Simulation summary

Task: estimate the r²SCAN result for the iridium silicide Ir2Si3 [Pnma].
Answer: total magnetic moment 0.00 μB per formula unit

Task: estimate the HSE result for MnPd3Al4 [P4/mmm] (remark: other calculations of this phase find no net moment).
Answer: net magnetic moment 3.33 μB/formula unit

Task: estimate the r²SCAN result for the zirconium tantalum carbide Zr3Ta6C8 [P-31m].
Answer: total magnetization 0.00 μB per formula unit

Task: estimate the GGA-PBE result for intermetallic Fe3Ni2 [P4/mmm].
Answer: net magnetic moment 8.94 μB/formula unit

Task: estimate the r²SCAN result for magnesium orthotellurate [R3].
Answer: magnetic moment per formula unit 0.00 μB

Q: What does r²SCAN give for the lutetium zirconium oxide Lu2ZrO5 [C2/m]?
A: The magnetic moment is 0.00 μB per formula unit.

Q: What does r²SCAN give for the indium gallium aluminum oxide InGa2AlO6 [P63/mcm]?
A: The magnetic moment per formula unit is 0.00 μB.

Task: estimate the r²SCAN result for the calcium palladium phosphide Ca3PdP2 [Pnma].
Answer: total magnetic moment 0.00 μB/formula unit

Task: estimate the r²SCAN+U+rVV10 result for the lithium nickel scandium oxide LiNi2ScO4 [Cmmm].
Answer: magnetic moment 0.00 μB per formula unit

Task: estimate the r²SCAN+rVV10 result for La4Ac2CuW2O13Cl5 [P-1].
Answer: total spin moment 0.00 μB/formula unit

Q: What does SCAN+rVV10 give for intermetallic Co3FePdNi3 [P4mm] (remark: another spin order may be lower)?
A: The magnetic moment per formula unit is 10.88 μB.

Task: estimate the GGA-PBEsol result for the hafnium nickel antimonide Hf3Ni3Sb4 [I-43d].
Answer: magnetic moment per formula unit 0.00 μB

Q: What does r²SCAN give for TlBaBi2Nb3O12 [R32]?
A: The magnetic moment is 0.00 μB/formula unit.

Task: estimate the r²SCAN result for the europium zirconium sulfide EuZr4S5 [R-3m] (remark: the magnetic order is undecided).
Answer: magnetic moment 7.25 μB per formula unit

Q: What does GGA-PBE give for W4Co4B3 [Pm]?
A: The magnetic moment is 0.00 μB per formula unit.

Q: What does r²SCAN give for the strontium vanadium tungsten oxide Sr3V2WO9 [P4/mmm]?
A: The total magnetic moment is 0.00 μB/formula unit.

Q: What does r²SCAN give for NaLu2TaO4F4 [I-42m]?
A: The total spin moment is 0.00 μB per formula unit.

Task: estimate the r²SCAN result for the technetium aluminum silicide Tc2Al2Si [P-3m1].
Answer: total magnetization 1.18 μB per formula unit

Q: What does r²SCAN give for the niobium copper boride Nb5CuB3 [P-1]?
A: The magnetic moment per formula unit is 0.00 μB.

Task: estimate the r²SCAN result for Bi2O2(SO4) [P21/c].
Answer: magnetic moment 0.00 μB/formula unit

Task: estimate the r²SCAN+U result for CaBi2MnO6 [R3].
Answer: magnetic moment 0.00 μB/formula unit

Q: What does r²SCAN give for RaSn2 [P-3m1]?
A: The magnetic moment is 0.00 μB per formula unit.

Q: What does r²SCAN give for the niobium vanadium oxide Nb3VO8 [Cmmm] (remark: not the ground state)?
A: The magnetic moment is 3.99 μB/formula unit.

Task: estimate the r²SCAN result for the neodymium cobalt silicide NdCoSi [I41md] (remark: 4f moments left out).
Answer: magnetic moment 0.00 μB per formula unit